formula, symmetry, system, theory, remark, zero phonon line (electron capture at charge 0) [eV], relaxation energy (electron capture at charge 0) [eV], mean phonon energy (electron capture at charge 0) [meV], lower bound on the Huang Rhys factor (electron capture at charge 0), classical barrier to nonradiative capture (electron capture at charge 0) [eV], emission peak if radiative (electron capture at charge 0) [eV]
tetragonal Al₂Sn(BO₃)₂F₂, #141, magnesium incorporated on the aluminum sublattice (Mg_Al), r²SCAN with HSE06 band edges, further charges may be stable, 3.68, 1.19, 66, 18.0, 1.31, 2.49